Simulation summary

Calculations on pyrochlore Rh₂Lu₂O₇ with r²SCAN yield a magnetization M of 0.18 Bohr magnetons per atom.
With r2SCAN+U, we obtain for VCuNa₂F₇ (Pnma) a magnetization M of 0.09 Bohr magnetons per atom.